{"compound": "GeN2I2", "space_group": "C2/m", "method": "r²SCAN+rVV10", "mean electron mass [electron masses]": 0.40}
{"compound": "silver gold gallium fluoride Ag2AuGaF6", "space_group": "C2/m", "method": "DFT (r2SCAN)", "mean electron mass [electron masses]": 0.96}
{"compound": "C12H16NiO2S8", "space_group": "P-1", "method": "r²SCAN+rVV10", "mean electron mass [electron masses]": 4.70}
{"compound": "BaO4I2", "space_group": "Ccce", "method": "DFT (r2SCAN)", "remark": "doubtful", "mean electron mass [electron masses]": 1.40}
{"compound": "potassium iron zirconium selenide KFeZrSe3", "space_group": "P21/m", "method": "r²SCAN+rVV10", "mean electron mass [electron masses]": 0.87}
{"compound": "cesium tin cadmium telluride Cs2SnCd2Te4", "space_group": "C2/m", "method": "hybrid DFT (HSE06)", "mean electron mass [electron masses]": 0.34}
{"compound": "AcTeF", "space_group": "P63/mmc", "method": "r²SCAN+rVV10", "mean electron mass [electron masses]": 0.32}
{"compound": "HoMoO4Cl", "space_group": "C2/m", "method": "DFT (r2SCAN)", "mean electron mass [electron masses]": 1.50}
{"compound": "Ac2SeTeH2", "space_group": "P-3m1", "method": "M06-SX", "mean electron mass [electron masses]": 0.29}
{"compound": "CdCl2·H2O", "space_group": "Cmcm", "method": "r²SCAN+rVV10", "mean electron mass [electron masses]": 0.41}
{"compound": "NaGaSTe", "space_group": "Ima2", "system": "at 4.5 GPa", "method": "HISS+SOC", "mean electron mass [electron masses]": 0.29}
{"compound": "cesium tetradecahydrononaborate (CsB9H14)", "space_group": "P-1", "method": "DFT (r2SCAN)", "mean electron mass [electron masses]": 3.70}
{"compound": "C8H10N2O6", "space_group": "P1", "system": "4.5 GPa", "method": "rVV10", "remark": "doubtful", "mean electron mass [electron masses]": 3.62}
{"compound": "Ag3AsSe4", "space_group": "Pmn21", "method": "r²SCAN+rVV10", "mean electron mass [electron masses]": 0.16}
{"compound": "vanadium selenide V9Se8", "space_group": "P1", "method": "DFT (r2SCAN)", "mean electron mass [electron masses]": 9.30}
{"compound": "beryllium zinc telluride Be4ZnTe5", "space_group": "I-4m2", "method": "mBJ", "mean electron mass [electron masses]": 0.40}
{"compound": "C19H17NaO19Zn3", "space_group": "P1", "method": "r²SCAN+rVV10", "mean electron mass [electron masses]": 27.00}
{"compound": "barium silver palladium fluoride BaAg2PdF6", "space_group": "C2/m", "method": "DFT (r2SCAN)", "mean electron mass [electron masses]": 3.00}
{"compound": "Sr2Ge2S5", "space_group": "P21/c", "method": "DFT (r2SCAN)", "mean electron mass [electron masses]": 0.95}
{"compound": "tin titanium oxide Sn2TiO4", "space_group": "P42/mbc", "system": "under biaxial strain of +1.5% in the (001) plane", "method": "DFT (PBEsol)", "mean electron mass [electron masses]": 1.11}
{"compound": "Ag2AuPSe4", "space_group": "I-4", "method": "r²SCAN+rVV10", "mean electron mass [electron masses]": 0.07}
{"compound": "sodium cerium holmium sulfide Na3CeHo2S6", "space_group": "C2/m", "method": "DFT (r2SCAN)", "mean electron mass [electron masses]": 0.80}
{"compound": "lithium strontium germanate (Li2SrGeO4)", "space_group": "P3121", "method": "DFT (r2SCAN)", "mean electron mass [electron masses]": 0.54}
{"compound": "barium scandium phosphide Ba3ScP3", "space_group": "Pnma", "method": "r²SCAN+rVV10", "mean electron mass [electron masses]": 1.20}